DFT results

Within r2SCAN, YFe<sub>6</sub>Al<sub>6</sub> (space group Immm, No. 71) is found to have an avg. Bader charge (Y) of 1.57 e, an avg. Bader charge (Fe) of -1.12 e and an avg. Bader charge (Al) of 0.86 e.
Within r2SCAN, HfFePt<sub>2</sub> (space group I4/mmm, No. 139) is found to have an avg. Bader charge (Hf) of 1.82 e, an avg. Bader charge (Fe) of 0.39 e and an avg. Bader charge (Pt) of -1.10 e.
Within r2SCAN+rVV10, C4H14Cl4N2Pd (space group P21/c) is found to have an avg. Bader charge (N) of -1.13 e, an avg. Bader charge (H) of 0.23 e, an avg. Bader charge (Pd) of 0.69 e, an avg. Bader charge (C) of 0.15 e and an avg. Bader charge (Cl) of -0.57 e.
Within r2SCAN, tetragonal CrB (space group I4<sub>1</sub>/amd, No. 141) is found to have an avg. Bader charge (Cr) of 0.84 e and an avg. Bader charge (B) of -0.84 e.
Within r2SCAN, scheelite-type LuVO<sub>4</sub> is found to have an avg. Bader charge (Lu) of 2.30 e, an avg. Bader charge (V) of 2.31 e and an avg. Bader charge (O) of -1.15 e.
Within r2SCAN, Sc<sub>3</sub>AgGa<sub>5</sub> (space group P-62m, No. 189) is found to have an avg. Bader charge (Sc) of 1.48 e, an avg. Bader charge (Ag) of -0.95 e and an avg. Bader charge (Ga) of -0.70 e.
La15Rh5Cd2 (space group R3m) was studied in r2SCAN, where its avg. Bader charge (La) equals 0.79 e, its avg. Bader charge (Rh) equals -1.92 e and its avg. Bader charge (Cd) equals -1.14 e.
Within r2SCAN+U, ZnMn<sub>3</sub>O(PO<sub>4</sub>)<sub>3</sub> (space group P2<sub>1</sub>/m, No. 11) is found to have an avg. Bader charge (Zn) of 1.46 e, an avg. Bader charge (Mn) of 1.92 e, an avg. Bader charge (P) of 3.89 e and an avg. Bader charge (O) of -1.45 e.
Within r2SCAN, Sr<sub>3</sub>Ga<sub>4</sub>Al<sub>7</sub> (space group C2/m, No. 12) is found to have an avg. Bader charge (Sr) of 1.26 e, an avg. Bader charge (Ga) of -1.55 e and an avg. Bader charge (Al) of 0.34 e.
NiPd5As4 (space group C2/m) was studied in r2SCAN, where its avg. Bader charge (Ni) equals 0.15 e, its avg. Bader charge (Pd) equals -0.08 e and its avg. Bader charge (As) equals 0.07 e.
Within r2SCAN, Sc<sub>5</sub>HfCo<sub>6</sub> (space group Cmmm, No. 65) is found to have an avg. Bader charge (Sc) of 1.44 e, an avg. Bader charge (Hf) of 1.28 e and an avg. Bader charge (Co) of -1.41 e.
ZrNiAs<sub>2</sub> (space group P4/nmm, No. 129) was studied in r2SCAN, where its avg. Bader charge (Zr) equals 1.67 e, its avg. Bader charge (Ni) equals -0.09 e and its avg. Bader charge (As) equals -0.79 e.
LiSb<sub>2</sub>F<sub>7</sub> (space group Pnma, No. 62) was studied in r2SCAN+rVV10, where its avg. Bader charge (Li) equals 0.92 e, its avg. Bader charge (Sb) equals 2.25 e and its avg. Bader charge (F) equals -0.78 e.
Sc5Ru (space group C2/m) was studied in r2SCAN, where its avg. Bader charge (Sc) equals 0.64 e and its avg. Bader charge (Ru) equals -3.21 e.
Eu<sub>2</sub>O<sub>2</sub>Br (space group C2/m, No. 12) was studied in r2SCAN, where its avg. Bader charge (Eu) equals 1.80 e, its avg. Bader charge (O) equals -1.39 e and its avg. Bader charge (Br) equals -0.82 e.
La<sub>3</sub>FeSb (space group Pm-3m, No. 221) was studied in r2SCAN+rVV10, where its avg. Bader charge (La) equals 0.97 e, its avg. Bader charge (Fe) equals -1.10 e and its avg. Bader charge (Sb) equals -1.82 e.
U<sub>4</sub>Ru<sub>7</sub>As<sub>6</sub> (space group Im-3m, No. 229) was studied in r2SCAN, where its avg. Bader charge (U) equals 1.57 e, its avg. Bader charge (Ru) equals -0.35 e and its avg. Bader charge (As) equals -0.64 e.
HfNbMn (space group I4mm, No. 107) was studied in r2SCAN, where its avg. Bader charge (Hf) equals 0.89 e, its avg. Bader charge (Nb) equals 0.06 e and its avg. Bader charge (Mn) equals -0.95 e.
Within r2SCAN, Y<sub>3</sub>Zn<sub>7</sub>Ga<sub>4</sub> (space group C2/m, No. 12) is found to have an avg. Bader charge (Y) of 1.62 e, an avg. Bader charge (Zn) of -0.32 e and an avg. Bader charge (Ga) of -0.66 e.
Ca<sub>2</sub>RhGe (space group Amm2, No. 38) was studied in r2SCAN, where its avg. Bader charge (Ca) equals 1.35 e, its avg. Bader charge (Rh) equals -1.60 e and its avg. Bader charge (Ge) equals -1.10 e.
Within r2SCAN, La<sub>4</sub>CuAu<sub>3</sub> (space group Pmm2, No. 25) is found to have an avg. Bader charge (La) of 1.42 e, an avg. Bader charge (Cu) of -1.09 e and an avg. Bader charge (Au) of -1.53 e.
Within r2SCAN, SrPt<sub>2</sub>GeSb (space group P2<sub>1</sub>/m, No. 11) is found to have an avg. Bader charge (Sr) of 1.44 e, an avg. Bader charge (Pt) of -1.03 e, an avg. Bader charge (Ge) of 0.29 e and an avg. Bader charge (Sb) of 0.34 e.
Within r2SCAN, V<sub>4</sub>GeC<sub>2</sub>S (space group P-6m2, No. 187) is found to have an avg. Bader charge (V) of 1.37 e, an avg. Bader charge (Ge) of -0.77 e, an avg. Bader charge (C) of -1.77 e and an avg. Bader charge (S) of -1.15 e.
Within r2SCAN+U, K<sub>2</sub>AcPuO<sub>6</sub> (space group P2<sub>1</sub>/c, No. 14) is found to have an avg. Bader charge (K) of 0.86 e, an avg. Bader charge (Ac) of 2.31 e, an avg. Bader charge (Pu) of 2.77 e and an avg. Bader charge (O) of -1.13 e.